PtNi<sub>3</sub>GeSi<sub>3</sub> (Pm, no. 6); DFT-PBEsol; unit cell volume (Z = 1): 103.6 Å³